formula, symmetry, case, method, result
Cu2ZnZrSe3Te, Cm, -, hybrid DFT (HSE06), calculated minimum vertical band gap 1.427 eV
AlBN2, Pmn2_1, (001) in-plane biaxial strain of -0.5%, GLLB-SC, calculated minimum vertical band gap 7.211 eV
BaLaO6I, P312, lattice fixed to that of BaLuO6I, DFT-PBEsol, calculated minimum vertical band gap 2.391 eV
Al3PAs2, P3m1, at 3 GPa, RS-DDH, calculated minimum vertical band gap 3.111 eV
RbTlO2, R3m, lattice fixed to that of KTlO2, hybrid DFT (HSE06), calculated minimum vertical band gap 2.430 eV
HfPt2S2Se4, P3m1, at 1 GPa, HSE06+D3, calculated minimum vertical band gap 1.461 eV
Rb2CdSi, Cmcm, -, PBE0, calculated minimum vertical band gap 1.441 eV
Ag2SiSe3, P2_1/c, uniaxial strain ∥ [010]: -3.6%, DFT-PBEsol, calculated minimum vertical band gap 0.794 eV
Cu2ZnSnS4, P-42m, "-3.6% biaxial strain in the (001) plane, other dimensions held", hybrid DFT (HSE06), calculated minimum vertical band gap 1.333 eV; total energy per atom referenced to zero strain 28.43 meV per atom; half-trace of the in-plane stress tensor (compression negative) -6.800 GPa
BaPbSnO4, Cmcm, -, DFT (r2SCAN), calculated minimum vertical band gap 3.414 eV
Cs2Cd2SSe2, C2/m, (100) in-plane biaxial strain of +1%, DFT-PBEsol, calculated minimum vertical band gap 1.348 eV
Ruddlesden–Popper Li2SrNb2O7, I4/mmm, (001) in-plane biaxial strain of +0.5%, GW (G0W0@PBE), calculated minimum vertical band gap 3.454 eV
Ga3AlSe2S2, P3m1, +1.2% uniaxial strain along [1-100], PBEsol+D3(BJ), calculated minimum vertical band gap 1.484 eV
C10H10Br2N2, P-1, at 1 GPa, HSE06+D3(BJ), calculated minimum vertical band gap 2.229 eV
MgZnSSe, R3m, (10-10) in-plane biaxial strain of -2%, HSE06@PBE, calculated minimum vertical band gap 2.976 eV
Be2Hg2STe3, Pmm2, -, HISS, calculated minimum vertical band gap 1.334 eV